DFT results

Within PBEsol, trigonal Ba3GeSn2O9 (P-3m1, No. 164) is found to have a formation energy from the elements of -2.3 eV/atom.

Within r2SCAN, hexagonal Ta2GeC (P63/mmc, No. 194) is found to have an ε2^inter(3 eV) of 17 and an ε2^inter(5 eV) of 12.

Within r2SCAN, hexagonal HfZr2N4 (P63/mmc, No. 194) is found to have a net magnetic moment μ of 0.0 μB per atom.

Within r2SCAN, hexagonal Pd2AuZn6 (P-62m, No. 189) is found to have a Fermi-level DOS including spin-orbit effects of 0.29 per eV per atom.